DFT results

Within r2SCAN+rVV10, K3La3CeS8 (space group R-3m, no. 166) is found to have a unit cell volume (hexagonal axes) of 1356 Å³ and a number of atoms in the cell of 45. PtMnTe4 (space group P2/m) was studied in r2SCAN+rVV10 (remark: not the ground state), where its unit cell volume (Z = 1) equals 154.8 Å³. Within SevenNet-0 (machine-learned potential), Y4TaSbNb2O16 (space group C2, no. 5) is found to have a unit cell volume (48 atoms) of 610.8 Å³. Ba2N (space group R-3m) was studied in r2SCAN+rVV10, where its unit cell volume (hexagonal axes) equals 312.1 Å³ and its number of atoms in the cell equals 9.